Simulation summary

Compound  Space group  Method  Shortest distance from S to its first shell of neighbours [Å]  Longest distance from S to its first shell of neighbours [Å]
ZnCdHg4S2Se4  Cm  r²SCAN  2.341  2.598